According to r2SCAN + SOC, electrons in TeSe4 in Cc (remark: The undoped crystal's own electrons and holes change the coefficient by 10 μV/K or more up to 10¹⁸ per cm³ at 600 K and up to 10¹⁹ at 900 K, and the second set's often at heavier doping and lower temperature too. Those values, of which some even have their sign reversed, hang on the gap, and on giving electrons and holes the same relaxation time. r2SCAN usually makes a gap too narrow. HSE06 gives these bands a gap of 1.09 eV) has a Seebeck coefficient at 900 K (doping 1e+19 per cm³) of -275 μV/K, a Seebeck coefficient at 900 K (doping 1e+20 per cm³) of -326 μV/K and a Seebeck coefficient at 900 K (doping 1e+21 per cm³) of -136 μV/K.
According to r2SCAN meta-GGA, HfZrZn2 in Fm-3m has a unscreened plasma energy of free electrons of 2.27 eV, a lowest plasmon of 15.69 eV, a sunlight absorbed by an opaque piece of 44 %, a daylight through a 10 nm film of 17 % and a mean interband ε2 from 800 to 2500 nm of 32.
At the HSE06 hybrid DFT level, KGdAu2Sb2 in P-3m1 shows a theoretical band gap of 0.00 eV.
According to r2SCAN+rVV10 with HSE06 band edges, Te substituting for Sb (Te_Sb) in GeSb4S7 in P21/m (site 2e at 0.42 0.25 0.88, in the growth that favours it most) has a formation energy with Fermi level at valence band top (charge +1) of 0.48 eV, a formation energy with Fermi level at valence band top (charge 0) of 1.87 eV and a formation energy with Fermi level at valence band top (charge -1) of 2.91 eV.
According to r2SCAN meta-GGA, the lithium strontium niobium oxide LiSr3NbO6 in R-3c has a rms displacement at 298 K (O, c) of 0.110 Å and a rms displacement at 298 K (O, perpendicular to c) of 0.104 Å.
At the r2SCAN+rVV10 level, the potassium sodium copper chloride K2NaCu2Cl6 in C2/m shows a magnetic moment of 0.09 μB/atom.
According to r2SCAN meta-GGA, the calcium platinum oxide Ca3PtO6 in R-3 has a resistivity times mean free path along worst axis of 62.9 ×10⁻¹⁶ Ω m² and a spin polarisation of current of -100 %.
According to r2SCAN meta-GGA, the Sc-Pt-Zn compound Sc4PtZn3 in Pmmm has a mean Bader charge (Sc) of 1.51 e, a mean Bader charge (Pt) of -2.20 e and a mean Bader charge (Zn) of -1.28 e.
At the r2SCAN meta-GGA level, the W-Pd-Pt compound WPd2Pt3 in P2/m shows a nearest neighbours (W–Pt) of 2.72 Å, a nearest neighbours (Pt–Pt) of 2.73 Å and a nearest neighbours (W–Pd) of 2.73 Å.
At the r2SCAN+rVV10 level, SrBi2 in C2/m shows a formation energy of -0.61 eV/atom.
According to r2SCAN+rVV10, monolayer HfSe2 on Al(111) has a unrelaxed work of separation of 0.480 J/m², a spacing of 2.963 Å and a work function of the contact of 4.051 eV.
At the r2SCAN meta-GGA level, the La-Ir-Ga compound La6Ir3Ga in P21/m shows a states at Fermi level with spin-orbit coupling of 0.61 per eV per atom.